First-principles data

With DFT (PBEsol), we obtain for a (10-10)-oriented Hf6Si2P surface (P-62m) (6.2 Å slab) a work function φ of 4.04 eV. With DFT (r2SCAN), we obtain for the (31-2) surface of Ti5Te8 (C2/m) a work function φ of 4.38 eV. Calculations on a (110)-oriented Mn3Si surface (Fm-3m) (outermost layer Mn3Si, subsurface Mn3Si) with DFT (r2SCAN) yield a work function φ of 4.74 eV. Calculations on a slab model of the (100) surface of Ir8Rh (≈8-Å-thick layer, film plane {110} in the underlying cubic frame) with LDA+SOC yield a work function φ of 5.29 eV. With hybrid DFT (HSE06), we obtain for the (110) surface of InAl5 (P4/mmm) (8.3 Å film) a work function φ of 4.24 eV. Calculations on a (0001)-oriented BaIr2Cu surface (R3m) (outermost layer half a layer of Ba, subsurface Ir) with DFT (r2SCAN) yield a work function φ of 1.68 eV. Calculations on a (100)-oriented Ca6TaO8 surface (Fm-3m) (outermost layer O, subsurface Ca4O2) with DFT (r2SCAN) yield a work function φ of 2.88 eV. Calculations on the (100) surface of YIr2P2 (P4/nmm) (4.1 Å film) with TASK yield a work function φ of 4.03 eV. Calculations on a (10-10)-oriented Ti2Fe2GaC3 surface (P63/mmc) (without spin polarization) with DFT (PBEsol) yield a work function φ of 4.25 eV. Calculations on the (110) surface of Zn2NiO4 (Imma) (ending in half a plane of Zn over ZnNiO4) with DFT (r2SCAN) yield a work function φ of 5.84 eV. Calculations on the (100) surface of YRh2Zn4 (P42/mnm) (7.4 Å film) with optB88-vdW yield a work function φ of 4.24 eV. Calculations on the (101) surface of Au5Ag4Ge (P4/mmm) (11.4 Å film) with r2SCAN+SOC yield a work function φ of 4.63 eV. Calculations on a (10-11)-oriented Sc8C4N surface (R-3m) (outermost layer half a layer of Sc, subsurface C2N, 4 Sc and 2 C) with DFT (r2SCAN) yield a work function φ of 3.15 eV. With r2SCAN+rVV10, we obtain for a (100)-oriented UTeSe surface (Pnma) (outermost layer Te, subsurface Se) a work function φ of 5.38 eV. Calculations on a (111)-oriented ErCoC2 surface (Amm2) (outermost layer Co, subsurface Er) with DFT (r2SCAN) yield a work function φ of 3.33 eV. With DFT (r2SCAN), we obtain for the (0001) surface of Hf6Sn3C4 (P-6m2) a work function φ of 5.15 eV. With DFT (PBEsol), we obtain for the (10-12) surface of AlZr4N3 (P63/mmc) a work function φ of 3.11 eV. With hybrid DFT (HSE06), we obtain for a (11-20)-oriented SrAu2AgZn2 surface (P-3m1) (8.9 Å slab) a work function φ of 3.68 eV. With MS0, we obtain for a sheet of GeSbTe3 a work function φ of 4.93 eV. With DFT (r2SCAN), we obtain for a (100)-oriented Fe3Al2 surface (Fdd2) (8.6 Å slab) a work function φ of 4.66 eV. Calculations on a (11-20)-oriented Ti4CrAlN2 surface (P-6m2) (7.3 Å slab) with DFT (PBEsol) yield a work function φ of 3.30 eV. With DFT (r2SCAN), we obtain for a (0001)-oriented Sc3RhGa3Ge2 surface (P-62m) (outermost layer Ga3Ge2, subsurface Sc3Rh) a work function φ of 4.98 eV. With DFT (r2SCAN), we obtain for a (10-11)-oriented RuPt surface (R-3m) (7.0 Å slab) a work function φ of 5.32 eV. Calculations on a (11-20)-oriented Sc3Ru3Ge2B surface (P-62m) (outermost layer Sc, subsurface 2 Ru) with DFT (r2SCAN) yield a work function φ of 3.63 eV.